At the DFT (r2SCAN) level, MgAg9In2 (P4/mmm) shows a C11 of 106 GPa, a C12 of 82.3 GPa, a C13 of 85.4 GPa, a C33 of 102 GPa, a C44 of 47.6 GPa and a C66 of 39.2 GPa. At the r²SCAN+U level, BiCoPtO$_6$ (P-31c) shows a C11 of 291 GPa, a C12 of 110 GPa, a C13 of 89.8 GPa, a C33 of 146 GPa, a C44 of 102 GPa and a C15 of 2.9 GPa. At the DFT (r2SCAN) level, ZrPdAuAl (P63mc) shows a C11 of 244 GPa, a C12 of 125 GPa, a C13 of 96.1 GPa, a C33 of 282 GPa and a C44 of 56.2 GPa. According to DFT (r2SCAN), LiMgPdSn (F-43m) has a C11 of 108 GPa, a C12 of 70.5 GPa and a C44 of 68.6 GPa.